BeCu₂S₄Si [I4̄2m, #121] by HSE06 -> net magnetic moment 0.00 μB/formula unit
Be₃O₄Sr [P6̄2c, #190] by r²SCAN -> net magnetic moment 0.00 μB/formula unit
AlCu₃ [I4/mmm, #139] by r²SCAN -> net magnetic moment 0.00 μB/formula unit
Y5Zr2N6F2 [R-3m] by r²SCAN -> net magnetic moment 0.00 μB/formula unit
B₆GeNi₂₀Sn₂ [Fm3̄m, #225] by r²SCAN -> net magnetic moment 0.00 μB/formula unit
SSc₂Te [R3m, #160] by r²SCAN -> net magnetic moment 0.00 μB/formula unit
GaGe₅Mn₆Zr [P6̄m2, #187] by r²SCAN (remark: other calculations of this phase find no net moment) -> net magnetic moment 12.46 μB/formula unit
O₅Sc₂Ti [Cmc2₁, #36] by r²SCAN -> net magnetic moment 0.00 μB/formula unit